First-principles data

Na6CoSi2O8 in P-1 by PBE+U => unit cell volume 230.9 Å³, number of formula units Z 1, volume per atom 13.58 Å³
VTiN₂ in Pmm2, orthorhombic by DFT-LDA => unit cell volume 34.99 Å³, number of formula units Z 1